DFT results

With DFT (r2SCAN), we obtain for the dilute limit of Ga doping in monoclinic Ni<sub>3</sub>PtSi<sub>4</sub> (P2<sub>1</sub>/m) (remark: it replaces Si; with a chemical potential of -0.31 eV for the replaced atom) an E<sub>sol</sub> relative to the pure solute element of -0.35 eV.

Calculations on the dilute limit of Al doping in cubic Ba<sub>2</sub>Ir<sub>3</sub>O<sub>9</sub> (I23) with DFT (r2SCAN) (remark: it replaces Ir; with a chemical potential of -0.7 eV for the replaced atom) yield an E<sub>sol</sub> relative to the pure solute element of -5.59 eV.

Calculations on a dilute N solute on B's site in Ta5B6 (Cmmm) with DFT (r2SCAN) (remark: with a chemical potential of -0.49 eV for the replaced atom) yield an E<sub>sol</sub> relative to the pure solute element of 1.21 eV.

With DFT (r2SCAN), we obtain for a dilute W solute in Mo2C (P-31m) (remark: it replaces Mo; with a chemical potential of -0.02 eV for the replaced atom) an E<sub>sol</sub> relative to the pure solute element of 0.11 eV.

Calculations on the dilute limit of Al doping in tetragonal In<sub>4</sub>As<sub>3</sub>Se (I-42m) with r2SCAN+rVV10 (remark: it replaces Se; with a chemical potential of -1.31 eV for the replaced atom) yield an E<sub>sol</sub> relative to the pure solute element of -1.12 eV.

Calculations on the dilute limit of Fe doping in Mo with DFT (r2SCAN) (remark: it replaces Mo) yield an E<sub>sol</sub> relative to the pure solute element of 0.57 eV, a heat of solution ΔH<sub>sol</sub> at the solubility limit of 0.57 eV, a solute misfit volume of -2.9 Å³ per solute atom and a magnetic moment of the solute atom of 3.0 μ_B.

Calculations on dilute O<sub>C</sub> in monoclinic Hf<sub>5</sub>TaC<sub>6</sub> (C2/m) with DFT (r2SCAN) (remark: with a chemical potential of -1.38 eV for the replaced atom) yield an E<sub>sol</sub> relative to the pure solute element of -5.10 eV.

With DFT (r2SCAN), we obtain for dilute O<sub>B</sub> in tetragonal Nb<sub>3</sub>B<sub>2</sub> (P4/mbm) (remark: with a chemical potential of -1.78 eV for the replaced atom) an E<sub>sol</sub> relative to the pure solute element of -1.95 eV.

Calculations on the dilute limit of Ir doping in MnP-type NiGe with DFT (r2SCAN) (remark: it replaces Ni; with a chemical potential of -0.53 eV for the replaced atom) yield an E<sub>sol</sub> relative to the pure solute element of -0.79 eV.

Calculations on the dilute limit of Pd doping in trigonal Cr<sub>2</sub>N (P-31m) with DFT (r2SCAN) (remark: it replaces Cr; with a chemical potential of 0.0 eV for the replaced atom) yield an E<sub>sol</sub> relative to the pure solute element of 1.45 eV.